- SnHgCu2S3Te in Cm: r2SCAN+SOC unit-cell volume 372.9 Å³, number of atoms in the cell 16, volume per atom 23.31 Å³
- PbTiBa2O6 in Fm-3m: mBEEF unit-cell volume (40 atoms) 570.0 Å³, volume per atom 14.25 Å³
- YAuOS in Cmme: SevenNet-0 (machine-learned potential) unit-cell volume (16 atoms) 285.2 Å³
- AuCu5Co4Hf6 in Amm2: PET-MAD-S 1.6 (machine-learned potential) unit-cell volume 493.2 Å³, number of formula units Z 2, volume per atom 15.41 Å³
- hexagonal VSi2: SCAN+rVV10 unit-cell volume 112.0 Å³, number of formula units Z 3
- RuGa2 in Fddd: PBEsol unit-cell volume 332.8 Å³, number of atoms in the cell 24
- Sn2GePb7 in Imm2: r2SCAN unit-cell volume 770.9 Å³, number of atoms in the cell 20
- NbC in P63mc: PBEsol unit-cell volume (Z = 6) 164.9 Å³
- SnPbSSe in R3m: PBE unit-cell volume (hexagonal axes, 12 atoms) 329.5 Å³, volume per atom 27.46 Å³
- RbCsCl2F2 in I4mm: r2SCAN unit-cell volume (12 atoms) 322.8 Å³
- AgCu3Ni4Co4Al4 in Immm: HSE03 (remark: doubtful) unit-cell volume 397.2 Å³, number of formula units Z 2
- Co3Mn3Zr3Si2Ge in Imm2: r2SCAN unit-cell volume 315.8 Å³, number of atoms in the cell 24
- IrLu2La4Te2 in Amm2: MACE-MPA-0 (machine-learned potential) unit-cell volume 521.0 Å³, number of atoms in the cell 18
- MgNa2F4 in Cmmm: r2SCAN unit-cell volume 187.3 Å³, number of atoms in the cell 14, volume per atom 13.38 Å³
- PbCd3Se2Te2 in Pm: SevenNet-l3i5 (machine-learned potential) unit-cell volume (16 atoms) 570.2 Å³
- Heusler Co2MnSb in Fm-3m: PBEsol unit-cell volume (16 atoms) 208.6 Å³, volume per atom 13.04 Å³